Simulation summary

Hf2TiTaN4 (I-4m2) was studied in RPBE, where its volume of the conventional unit cell equals 178.5 Å³, its number of atoms in the cell equals 16 and its volume per atom equals 11.16 Å³.
Within BEEF-vdW, the potassium tantalum niobium oxide K2TaNbO6 (Fm-3m) is found to have a volume of the conventional unit cell of 526.5 Å³, a number of atoms in the cell of 40 and a volume per atom of 13.16 Å³.